First-principles data

| crystal | space group | case | theory | remark | result |
|---|---|---|---|---|---|
| β-nickelous oxalate | - | - | r2SCAN+U | - | VB1–VB2 splitting in the spin channel of the VBM 0.00 eV |
| NiPb₂N₂ | I4/mmm, tetragonal | on the lattice of Ca2NiN2 | PBEsol+DMFT | - | largest persistent d-electron local moment in the paramagnet 0.090 μ_B; largest unscreened (instantaneous) d-shell local moment 0.931 μ_B; quasiparticle mass enhancement 1.162 |
| Hg2Te2SeS3 | Cm | - | MACE-MPA-0+D3(BJ) (machine-learned potential) | doubtful: it relaxed to a cell whose proportions differ from the given one's by over 8% | E_form -0.09 eV atom⁻¹ |
| NiSe₂O₅ (nickel(II) diselenite) | C2/c, monoclinic | Ga(Ni) defect, 1 in 4 | DFT-r2SCAN | - | net spin magnetization integrated over the cell 1 μ_B; highest spin moment of any atom 1.705 μ_B |
| P-3m1 Cs2PtC2(11-20) on Ia-3 In2O3(100) | - | - | r2SCAN+rVV10 | - | shortest interatomic distance across the interface 2.40 Å |
| Zn₄N | Pm-3m, cubic | - | DFT-PBEsol | - | mean atomic volume 13.8 Å³/atom |
| Sc₈P₄Se₃ | C2/m, monoclinic | - | DFT-r2SCAN | - | ρλ product along the least favorable axis 29.3 ×10⁻¹⁶ Ω m² |
| ordered Mg₀.₂₅Cd₀.₅Zn₀.₂₅Se | I-4, tetragonal | Li(Cd) defect, site 2c at 0 0.5 0.25 | r2SCAN+rVV10 with HSE06 band edges | further charges may be stable | unpaired electron number in the q = 0 state 1; unpaired electron number in the q = -1 state 0.00 |
| Pu2O2Cl5 | Cmmm | - | r2SCAN+U | - | main component Vzz of the EFG tensor at O 5.63 ×10²¹ V/m²; electric field gradient asymmetry η at the oxygen nucleus 0.07; magnitude of e²qQ/h at the O site 3.49 MHz; position of the highest-frequency peak in the oxygen NQR spectrum 1.04 MHz |
| RhNiSr₂Ba₆ | Fm-3m, cubic | - | DFT-r2SCAN | - | main component Vzz of the EFG tensor at Rh 0.00 ×10²¹ V/m² |
| AgAu₂In₂ | P-3m1, trigonal | - | mBEEF | - | DOS within ~0.2 eV of EF 0.244 states/eV per atom |
| CoLaPN | P4/nmm, tetragonal | - | DFT-r2SCAN | metallic, and in good metals electrons carry most of the heat | B/G 1.71; longitudinal wave velocity 6.47 km/s; vt 3.71 km/s; Debye velocity 4.12 km/s; Debye temperature (ΘD) 503 K; κph,min 1.3 W/m-K |
| PuBr₂F | P6₃/mmc, hexagonal | - | r2SCAN+rVV10 shifted to the HSE06 gap | - | direct absorption onset at α = 1 μm⁻¹ 3.25 eV; calculated E_onset − Eg 0.03 eV; direct absorption onset at α = 10 μm⁻¹ 3.26 eV; direct contribution to the absorption coefficient at 589 nm 0.00 per μm; ideal solar cell efficiency η (thickness L = 0.5 μm, direct absorption) 2.4 % |
| NbNi2Cu3Al2 | P3m1 | - | TM | - | DOS within ~0.2 eV of EF 0.514 states/eV per atom |
| FeBiCaB₂O₇ | Cmm2, orthorhombic | - | DFT-r2SCAN | with spin-orbit coupling | signed distance to the hull of all other phases (positive above) 42 meV atom⁻¹ |
| InNi₂Lu₂ | Cmmm, orthorhombic | - | DFT-r2SCAN | - | E_form -0.55 eV atom⁻¹ |
| CuPdY | C2/m, monoclinic | - | DFT-r2SCAN | - | E_form -0.59 eV atom⁻¹ |
| NpSr₂Cs₂S₆ | C2/m, monoclinic | - | r2SCAN+rVV10 | - | NN Np–S separation 2.56 Å; NN Sr–S separation 2.96 Å; NN Cs–S separation 3.46 Å |
| cubic perovskite NbBaO₃ | - | at 10 GPa | DFT-HSE06 | - | calculated electronic band gap 0.00 eV |
| Mg3ZnO4 | Imm2 | at 8 GPa | DFT-HSE06 | - | calculated Eg (direct) 4.823 eV |
| orthorhombic inverse perovskite Ca₃SiO | Pnma, orthorhombic | La(Ca) defect, site 4c at -0.0 0.25 0.04 | r2SCAN with HSE06 band edges | further charges may be stable | (+1/0) CTL above the VBM 0.61 eV; (+1/0) CTL below the CBM 0.00 eV |
| 2H-tungsten(IV) sulfide | - | vanadium dopant on a W site | DFT-HSE06 | - | ZPL (e⁻ capture at q = 0) 1.35 eV; Franck–Condon relaxation energy on electron trapping by the 0 charge state 0.01 eV; emission peak energy for radiative electron capture in charge state 0 1.34 eV; emission FWHM at 300 K for electron capture in charge state 0 0.05 eV |
| Al₄Rh₃Pt | Im-3m, cubic | - | HISS | - | calculated electronic band gap 0.00 eV |
| Ga₂Cu₃Sb₃ | P3, trigonal | - | r2SCAN+rVV10 | - | E_form -0.09 eV atom⁻¹ |
| GaAgCa₂F₈ | Cmmm, orthorhombic | - | DFT-r2SCAN | - | main component Vzz of the EFG tensor at Ga 3.22 ×10²¹ V/m²; electric field gradient asymmetry η at the gallium nucleus 0.12; magnitude of e²qQ/h at the Ga site 13.3 MHz; position of the highest-frequency peak in the gallium NQR spectrum 6.67 MHz |
| MoCr4 | I4/m | - | DFT-r2SCAN | - | magnitude of e²qQ/h at the Cr site 3.69 MHz; position of the highest-frequency peak in the chromium NQR spectrum 1.91 MHz |
| FeGaF6 | R-3 | (01-12) surface, ending in half a plane of F over 2 F, FeGa, 2 F and 2 F | r2SCAN+U | - | surface relaxation Δz of the outer F atoms (relative to the slab center, outward positive) 0.01 Å |
| Cu2MgO4 | I41/amd | - | the study of doping limits (r2SCAN, against HSE06's band edges) | - | n-type pinning energy below the CBM -0.21 eV; p-type pinning level E_pin − E_VBM 0.53 eV |
| Ba₂SeCl₂ | P-3m1, trigonal | - | r2SCAN+rVV10 | - | Ba 5p orbital occupancy per atom 6.0; mean energy of the filled barium 5p states measured from the valence band edge -11.63 eV; Se 4p orbital occupancy per atom 5.5; mean energy of the filled selenium 4p states measured from the valence band edge -0.20 eV; Cl 3p orbital occupancy per atom 5.8; mean energy of the filled chlorine 3p states measured from the valence band edge -2.58 eV |
| ScCo₃Cs₂F₁₂ | P-1, triclinic | - | r2SCAN+U shifted to the HSE06 gap | - | zero-frequency electronic refractive index 1.59; optical dielectric constant 2.53; 589 nm refractive index 1.59; birefringence in the long-wavelength limit 0.140; refractive-index anisotropy at 589 nm 0.183; direct absorption onset at α = 1 μm⁻¹ 1.43 eV |
| Sn₂AuPd₃La₂ | P3m1, trigonal | (10-10) slab, outermost layer LaPdAu, subsurface LaPd₂ | DFT-r2SCAN | - | E_vac − EF 3.37 eV |
| Cu₂Pt₂Zr | C2/m, monoclinic | - | DFT-r2SCAN | - | mean imaginary part of the interband dielectric function from 800 to 2500 nm 24 |